Calculated properties

RPBE predicts that the (10-10) surface of Fe6Ge2Si (space group P-62m) (slab: large) has a C adsorption energy (RPBE) of 2.06 eV, an O adsorption energy (RPBE) of -0.49 eV and a carbon adsorption energy minus oxygen adsorption energy calculated with the RPBE functional of 2.56 eV.